DFT-r2SCAN gives Ir2Si3 in No. 60 a conventional cell volume (Z = 4) of 314.2 Å³. DFT-r2SCAN predicts that NbIrCo in No. 194 has a conventional cell volume of 82.88 Å³ and a number of formula units Z of 2. DFT-r2SCAN predicts that Hf9Ti3Ga4N2 in No. 107 has a conventional cell volume of 622.3 Å³, a number of atoms in the cell of 36 and a volume per atom of 17.29 Å³. r2SCAN+rVV10 gives Rb2PbCuBr6 in No. 15 a conventional cell volume of 1353 Å³ and a number of atoms in the cell of 40.